[LDA] B2 RuAl [Pm-3m]: conventional cell volume (Z = 1) = 25.95 Å³